DFT results

Li2TiTeO6 (space group Pnn2) | r²SCAN | unit cell volume: 209.0 Å³ | number of atoms in the cell: 20 | volume per atom: 10.45 Å³
PbCuAsO4 (space group P2/c) | HSE06+D3 | conventional cell volume (Z = 2): 223.3 Å³ | volume per atom: 15.95 Å³